Computed values

At the HSE06, with r2SCAN's spin-orbit correction level, CsRbSn2O3 [R-3m] (wavelength: 580, thickness: 600, diameter: 10, bias: 0.5, gap: HSE06, bands: semilocal) shows a calculated band gap in the photodiode of 1.61 eV.
According to HSE06, with r2SCAN's spin-orbit correction, BaLuAgSe3 [Cmcm] has a calculated band gap in the photodiode of 1.97 eV.
At the HSE06, with r2SCAN's spin-orbit correction level, KBeAs [P63/mmc] (wavelength: 630, thickness: 600, diameter: 10, bias: 0.5, gap: HSE06, bands: semilocal) shows a calculated band gap in the photodiode of 1.63 eV.